When Pt2CrS6 in #12 is calculated with r2SCAN+rVV10, the work function of the layer is 6.37 eV, the net magnetic moment of the monolayer is 2 μB per formula unit, the layer thickness z_max − z_min from atomic coordinates is 2.70 Å, the interlayer spacing in the crystal is 5.39 Å and the nearest atom-pair distance across the interlayer gap is 3.33 Å.